DFT results

At the r²SCAN+rVV10 level, Tl2MgSnTe4 (I-42m) shows a ρ of 6.73 g/cm^3, an E_compound − E_competing phases of -11 meV/atom and an E_coh of 2.98 eV/atom.
According to r2SCAN meta-GGA, WRu (P63/mmc) (non-spin-polarized) has a ρ of 16.10 g/cm^3, an E_coh of 7.04 eV/atom and a density of states at the Fermi level of 0.663 per eV per atom.